compound  space group  case  method  remark  result
Ta2Ag9Ni  I4/mmm  I4/mmm order with 67% unlike pairs  PBEsol+DMFT  -  electronic specific heat coefficient 37.54 mJ/(mol K²)
LaZn4Ge3  P4/mmm  -  r2SCAN  -  convex hull distance ΔE<sub>hull</sub> 66 meV/atom; E<sub>coh</sub> per atom 2.98 eV atom⁻¹; DOS at the Fermi level 0.22 per eV per atom; unrenormalised electronic heat capacity coefficient 4.08 mJ/(mol K²); calculated density 6.76 g/cc
intermetallic Na<sub>3</sub>Ag<sub>2</sub>Sn<sub>4</sub>  C2/m  -  r2SCAN  -  convex hull distance ΔE<sub>hull</sub> 4 meV/atom; E<sub>coh</sub> per atom 2.65 eV atom⁻¹; DOS at the Fermi level 0.18 per eV per atom; unrenormalised electronic heat capacity coefficient 3.78 mJ/(mol K²); calculated density 5.57 g/cc; formation energy with SOC -0.205 eV atom⁻¹
amorphous Zr72Fe28  -  -  r2SCAN  a learned potential made the glass  S<sub>vib</sub>(300 K) 4.65 k_B per atom; zero point energy E<sub>ZP</sub> 25.4 meV/atom
intermetallic ZrRhPdZn  I-4m2  -  r2SCAN  -  convex hull distance ΔE<sub>hull</sub> 15 meV/atom; E<sub>coh</sub> per atom 4.93 eV atom⁻¹; DOS at the Fermi level 0.32 per eV per atom; unrenormalised electronic heat capacity coefficient 3.04 mJ/(mol K²); calculated density 9.68 g/cc
cobalt magnesium silicide Co<sub>2</sub>MgSi  Immm  -  PBEsol+DMFT  -  electronic specific heat coefficient 4.696 mJ/(mol K²)
L12 VPt<sub>3</sub>  -  -  r2SCAN  -  phonon entropy at 50 K 14.8 J/(mol K); phonon entropy at 100 K 51.6 J/(mol K); phonon entropy at 200 K 108.4 J/(mol K); phonon entropy at 298 K 145.6 J/(mol K); phonon entropy at 600 K 214.0 J/(mol K); phonon entropy at 1000 K 264.4 J/(mol K)
intermetallic YSc  Pnma  -  r2SCAN  -  convex hull distance ΔE<sub>hull</sub> 34 meV/atom; E<sub>coh</sub> per atom 4.04 eV atom⁻¹; DOS at the Fermi level 0.87 per eV per atom; unrenormalised electronic heat capacity coefficient 4.10 mJ/(mol K²); calculated density 3.80 g/cc
potassium cerium sulfide KCe<sub>3</sub>S<sub>6</sub>  P2<sub>1</sub>/m  -  r2SCAN+rVV10  -  convex hull distance ΔE<sub>hull</sub> 41 meV/atom; E<sub>coh</sub> per atom 5.32 eV atom⁻¹; DOS at the Fermi level 1.04 per eV per atom; unrenormalised electronic heat capacity coefficient 24.5 mJ/(mol K²); calculated density 4.16 g/cc
hafnium manganese germanide HfMnGe  P4/nmm  -  r2SCAN  -  convex hull distance ΔE<sub>hull</sub> 53 meV/atom; E<sub>coh</sub> per atom 5.07 eV atom⁻¹; DOS at the Fermi level 0.57 per eV per atom; unrenormalised electronic heat capacity coefficient 4.05 mJ/(mol K²); calculated density 10.12 g/cc; formation energy with SOC -0.580 eV atom⁻¹
silver zinc gallium sulfide AgZn<sub>2</sub>GaS<sub>4</sub>  I-42m  -  r2SCAN  -  phonon entropy at 50 K 33.6 J/(mol K); phonon entropy at 100 K 88.8 J/(mol K); phonon entropy at 200 K 183.2 J/(mol K); phonon entropy at 298 K 252.0 J/(mol K); phonon entropy at 600 K 384.0 J/(mol K); phonon entropy at 1000 K 484.8 J/(mol K)
intermetallic Y<sub>2</sub>RhAl<sub>3</sub>  P6<sub>3</sub>/mmc  -  r2SCAN  -  convex hull distance ΔE<sub>hull</sub> 0.0 meV/atom; E<sub>coh</sub> per atom 4.86 eV atom⁻¹; DOS at the Fermi level 0.54 per eV per atom; unrenormalised electronic heat capacity coefficient 7.62 mJ/(mol K²); calculated density 5.21 g/cc
Hf<sub>3</sub>BN<sub>2</sub>  Immm  -  r2SCAN  -  constant-volume heat capacity at 50 K 22.8 J/(mol K); constant-volume heat capacity at 100 K 55.8 J/(mol K); constant-volume heat capacity at 200 K 94.2 J/(mol K); constant-volume heat capacity at 298 K 116.4 J/(mol K); constant-volume heat capacity at 600 K 139.2 J/(mol K); constant-volume heat capacity at 1000 K 145.8 J/(mol K)
thallium dysprosium sulfide TlDyS<sub>2</sub>  R-3m  -  r2SCAN+rVV10  -  constant-volume heat capacity at 50 K 40.4 J/(mol K); constant-volume heat capacity at 100 K 68.0 J/(mol K); constant-volume heat capacity at 200 K 88.8 J/(mol K); constant-volume heat capacity at 298 K 94.4 J/(mol K); constant-volume heat capacity at 600 K 98.4 J/(mol K); constant-volume heat capacity at 1000 K 99.2 J/(mol K)
Mg2HgS3  Fdd2  -  a learned potential, harmonic, at constant volume, on a structure that the potential relaxed and DFT didn't  -  lattice specific heat C<sub>v</sub> at 298 K (harmonic phonons, ML potential) 133.2 J/(mol K)
intermetallic CaAu<sub>4</sub>Cd<sub>2</sub>  I4/mmm  -  r2SCAN  -  convex hull distance ΔE<sub>hull</sub> 0.0 meV/atom; E<sub>coh</sub> per atom 3.05 eV atom⁻¹; DOS at the Fermi level 0.27 per eV per atom; unrenormalised electronic heat capacity coefficient 4.41 mJ/(mol K²); calculated density 12.3 g/cc; formation energy with SOC -0.490 eV atom⁻¹